First-principles data

When CdSiN2 (Pna21) is calculated with r²SCAN, the energy above hull is 17 meV/atom, the cohesive energy is 4.56 eV/atom and the density is 5.90 g/cm³.
Experiment gives PbO (phase not stated) a cohesive energy of 661.5 kJ/mol, or 3.428 eV per atom (298.15 K, atomisation enthalpy at 298 K) and a density of 9.53 g/cm³. Experiment gives PbO (α, tetragonal, P4/nmm) a formation enthalpy of -219 kJ/mol, or -1.13 eV/atom. When PbO (Imm2) is calculated with r2SCAN+rVV10, the energy above hull is 109 meV/atom, the cohesive energy is 4.14 eV/atom, the density is 9.68 g/cm³ and the formation energy with spin-orbit coupling is -1.045 eV/atom.
When CsRbBr2 (P4/mmm) is calculated with r2SCAN+rVV10, the energy above hull is 4 meV/atom, the cohesive energy is 3.16 eV/atom and the density is 4.33 g/cm³.
When Rb4Np3SbTe8 (R-3m) is calculated with r2SCAN+rVV10, the energy above hull is 6 meV/atom, the cohesive energy is 3.78 eV/atom, the density is 5.93 g/cm³ and the formation energy with spin-orbit coupling is -1.174 eV/atom.
We ran r²SCAN on Cs5BiMo4O16 (C2/c) and found that its energy above hull is 0.0 meV/atom, its cohesive energy is 5.03 eV/atom, its density is 4.78 g/cm³ and its formation energy with spin-orbit coupling is -2.173 eV/atom.
When SrFeCmRuO6 (Pc) is calculated with r2SCAN+U, the energy above hull is 20 meV/atom, the density is 8.11 g/cm³, the net moment is 0.00 μB per formula unit and the formation energy with spin-orbit coupling is -2.406 eV/atom.
We ran r2SCAN+rVV10 on Mg3Si4O10(O2) (Cc) and found that its energy above hull is 118 meV/atom, its cohesive energy is 5.93 eV/atom and its density is 2.74 g/cm³.
We ran r2SCAN+rVV10 on C26H24N2O10S2Zn (P-1) and found that its energy above hull is 211 meV/atom, its cohesive energy is 5.00 eV/atom and its density is 1.76 g/cm³.